| crystal | space group | case | functional | isomer shift against InSb (Sb) [mm/s] | quadrupole coupling (Sb) [mm/s] | field gradient Vzz (Sb) [×10²¹ V/m²] | field gradient's asymmetry (Sb) |
|---|---|---|---|---|---|---|---|
| Ba4SbTe2 | No. 141 | 121Sb Mössbauer effect | r2SCAN+rVV10 | 1.06 | -1.52 | 3.46 | 0.00 |
| V2CSb | No. 194 | 121Sb Mössbauer effect | r²SCAN | -0.03 | 11.46 | -26.1 | 0.00 |
| Ag2SbBr5 | Cm | 121Sb Mössbauer spectrum | r2SCAN+rVV10 | -5.83 | 8.44 | -19.2 | 0.10 |
| cesium antimonide | No. 194 | 121Sb Mössbauer effect | r2SCAN+rVV10 | 0.66 | -1.29 | 2.94 | 0.00 |